According to r²SCAN, HfCu2 (I4/mmm) has an interband ε2 averaged over 800–2500 nm of 30.

According to r²SCAN, orthorhombic Y3Ir2PdIn2Sn (Amm2) has an interband ε2 averaged over 800–2500 nm of 28.

According to r²SCAN, tetragonal LaRh2SnP (P4/nmm) has an interband ε2 averaged over 800–2500 nm of 29.

According to r²SCAN, Sc2Rh5GaB2 (P4/mbm) has an interband ε2 averaged over 800–2500 nm of 32.

According to r²SCAN, tetragonal Ta5RhIr4 (P4/mmm) has an interband ε2 averaged over 800–2500 nm of 14.

At the r²SCAN level, tetragonal Sc4BBi2 (I4/mmm) shows an interband ε2 averaged over 800–2500 nm of 18.

According to r²SCAN, tetragonal Ca2Zn3GaGe4 (P-4m2) has an interband ε2 averaged over 800–2500 nm of 14.

At the r²SCAN level, tetragonal Sr2PdPt4As3 (P-4m2) shows an interband ε2 averaged over 800–2500 nm of 22.

At the r²SCAN level, monoclinic ScTiMo2C3 (Cm) shows an interband ε2 averaged over 800–2500 nm of 37.

At the r²SCAN level, Ti3Mo3B4 (Amm2) shows an interband ε2 averaged over 800–2500 nm of 31.

At the r²SCAN level, orthorhombic Nb12Rh3Ir (Pmmm) shows an interband ε2 averaged over 800–2500 nm of 68.

At the r²SCAN level, orthorhombic ScNiRhPd (Pmmm) shows an interband ε2 averaged over 800–2500 nm of 30.

According to r²SCAN, tetragonal Sr2Zn4AlGe3 (P-4m2) has an interband ε2 averaged over 800–2500 nm of 16.

At the r²SCAN level, tetragonal CaScAu4 (P4/mmm) shows an interband ε2 averaged over 800–2500 nm of 17.

According to r²SCAN, monoclinic ZrRhPd (Cm) has an interband ε2 averaged over 800–2500 nm of 31.

At the r²SCAN level, tetragonal La2Rh4PdAs3 (P-4m2) shows an interband ε2 averaged over 800–2500 nm of 32.